Computed values

amorphous Al-Si-O-N (cation ratio Al:Si = 50:50, N/(N+O) = 0.19) was studied in r²SCAN+rVV10 (remark: a learned potential made the glass), where its electronic dielectric constant equals 2.83 and its static dielectric constant equals 6.98.
Ge on C's site next to interstitial H in C in Fd-3m was studied in HSE06 (remark: Ge_C–H_i(0) is lower with its parts further apart), where its net spin moment (charge 0) equals 1 μB.
ScAg2 in No. 63 was studied in r2SCAN, where its plasma frequency equals 4.48 eV, its rms Fermi velocity equals 5.38 ×10⁵ m/s, its resistivity times mean free path equals 14.0 ×10⁻¹⁶ Ω m², its lowest plasma frequency equals 3.82 eV, its highest plasma frequency equals 4.90 eV and its resistivity times mean free path along best axis equals 11.1 ×10⁻¹⁶ Ω m².
Within r²SCAN+rVV10, MnCl3F4 in No. 2 is found to have a volume of 18 Å³ per atom.
Within r²SCAN+U, Mn3Ga2O8 in C2/m is found to have an electrons per atom (filled shells, O 2p) of 5.0 and a band centre from the valence band top (filled shells, O 2p) of -3.55 eV.
Within HSE06 + SOC, CB electrons in ZrBr in No. 166 is found to have a Seebeck coefficient at 900 K (doping 1e+18 per cm³) of -1 μV/K, a Seebeck coefficient at 900 K (doping 1e+19 per cm³) of -5 μV/K, a Seebeck coefficient at 900 K (doping 1e+20 per cm³) of -43 μV/K and a Seebeck coefficient at 900 K (doping 1e+21 per cm³) of -182 μV/K.
Within PBEsol, InAl2AsBi2 in P3m1 (on the lattice of InAl2AsSb2) is found to have a density of states within about 0.2 eV of the Fermi level of 0.108 states/eV per atom.
A 2D form of NpTeO5 was studied in PBEsol+U+D3(BJ), where its largest spin moment on one atom equals 0.791 μB.
Y2TiIr4Ge3 in P-4m2 was studied in r2SCAN, where its absorption of a small sphere in water (400 to 700 nm) equals 11 μm²/μm³ and its absorption of a small sphere in water (700 to 1350 nm) equals 6.1 μm²/μm³.
Within r2SCAN, MgZr3C2 in P63/mmc is found to have a volume of 17 Å³ per atom.
YBO3 in No. 167 was studied in r²SCAN+rVV10, where its shear modulus equals 59 GPa and its Young's modulus equals 157 GPa.
C16H16O5 in No. 4 was studied in r²SCAN+rVV10 shifted to the HSE06 gap, where its onset of direct absorption at 1 per μm equals 4.11 eV, its calculated onset above band gap equals 0.04 eV, its onset of direct absorption at 10 per μm equals 4.12 eV, its direct absorption at 589 nm equals 0.00 per μm and its efficiency of an ideal solar cell 0.5 μm thick by direct absorption equals 0.0 %.
Within r²SCAN+rVV10 and r²SCAN, InGaAsP in No. 160 (remark: signs depend on the cell's orientation) is found to have a piezoelectric strain coefficient (d15) of 0.9 pC/N, a piezoelectric strain coefficient (d22) of 1.6 pC/N, a piezoelectric strain coefficient (d31) of 0.7 pC/N and a piezoelectric strain coefficient (d33) of -1.3 pC/N.
C12H24Ca2N6NiO24 in No. 2 was studied in r²SCAN+U+rVV10, where its mean Bader charge (Ca) equals 1.66 e, its mean Bader charge (Ni) equals 1.35 e, its mean Bader charge (C) equals 0.98 e, its mean Bader charge (O) equals -1.09 e, its mean Bader charge (N) equals -0.57 e and its mean Bader charge (H) equals 0.55 e.
Within r2SCAN, NpB2C in No. 166 (remark: doubtful: it includes the strain energy of another functional's geometry) is found to have a formation energy of -0.5 eV per atom.
delafossite CuScO2 in R-3m was studied in r2SCAN, where its highest polar longitudinal frequency equals 747 cm-1.
P-type carriers in ScPS4 in No. 2 was studied in HSE06 + SOC, where its Seebeck coefficient at 900 K (doping 1e+18 per cm³) equals 752 μV/K, its Seebeck coefficient at 900 K (doping 1e+19 per cm³) equals 554 μV/K, its Seebeck coefficient at 900 K (doping 1e+20 per cm³) equals 356 μV/K and its Seebeck coefficient at 900 K (doping 1e+21 per cm³) equals 170 μV/K.
Within r2SCAN, TcO2 in No. 14 (calculated at 600 K) is found to have a lattice thermal conductivity within one 100 nm grain (a) of 8.9 W/(m K), a lattice thermal conductivity within one 100 nm grain (b) of 10 W/(m K) and a lattice thermal conductivity within one 100 nm grain (c) of 9.2 W/(m K).
Within r²SCAN+rVV10, amorphous Ta39Ti33Zr28 oxide (remark: a learned potential made the glass) is found to have a harmonic heat capacity (500 K) of 0.478 J/(g K) and a harmonic heat capacity (600 K) of 0.495 J/(g K).
Sr3Pd2Ga3 in No. 63 was studied in r2SCAN, where its nearest neighbours (Pd–Ga) equals 2.55 Å, its nearest neighbours (Sr–Ga) equals 3.18 Å and its nearest neighbours (Sr–Pd) equals 3.25 Å.
a tetragonal HfO2 (001)/tetragonal AgTaF6 (001) stack was studied in r²SCAN+rVV10 with HSE06 band edges, where its valence offset (film less substrate) equals 0.09 eV and its conduction offset (film less substrate) equals 1.19 eV.
C5H5AlBr3N in P21/c was studied in HSE06, where its calculated band gap equals 4.7 eV.
Sc2CuAuSn2 in Pm was studied in r2SCAN, where its formation energy equals -0.7 eV per atom.
Within r2SCAN, a (112)-oriented surface of tetragonal Rh2CoSb (Rh2CoSb termination above Rh2CoSb) is found to have a moment within spheres of topmost atoms (Co) of 2.15 μB.
CsRbHfO3 in Cmcm was studied in r²SCAN shifted to the HSE06 gap, where its refractive index at long wavelengths equals 1.76, its electronic permittivity equals 3.09, its refractive index at 589 nm equals 1.78, its birefringence at long wavelengths equals 0.053, its birefringence at 589 nm equals 0.055 and its Abbe number equals 43.
Within r2SCAN, Y2CuAl in No. 123 is found to have an elastic constant (C11) of 110 GPa, an elastic constant (C12) of 41.1 GPa, an elastic constant (C13) of 53.1 GPa, an elastic constant (C33) of 111 GPa, an elastic constant (C44) of 49.5 GPa and an elastic constant (C66) of 49.3 GPa.
BaLa2ZnO5 in I4/mcm was studied in r2SCAN, where its mean Bader basin volume (Ba) equals 23.1 Å³, its mean Bader basin volume (La) equals 17.6 Å³, its mean Bader basin volume (Zn) equals 10.7 Å³ and its mean Bader basin volume (O) equals 13.8 Å³.
TlPuO2(CO3) in No. 194 was studied in r2SCAN, where its distance to the next valence band of its spin equals 0.00 eV.
Within r2SCAN, LaCm(PO4)2 in I-4m2 is found to have an energy above hull of 31 meV/atom, a cohesive energy of 6.30 eV/atom, a density of 5.96 g/cm³, a net moment of 7 μB per formula unit and a formation energy with spin-orbit coupling of -3.188 eV/atom.
LuY7O12 in No. 24 was studied in r2SCAN (remark: signs depend on the cell's orientation), where its ions' part of the Pockels coefficient (r52) equals -0.11 pm/V, its ions' part of the Pockels coefficient (r63) equals -0.05 pm/V and its ions' part of the Pockels coefficient (r41) equals -0.03 pm/V.
PtI2Br2 in No. 10 was studied in r²SCAN+D3(BJ), where its formation energy equals -0.4 eV per atom.
Within rVV10, Mo3Ti2S5Se5 in No. 8 is found to have a formation energy of -0.8 eV per atom.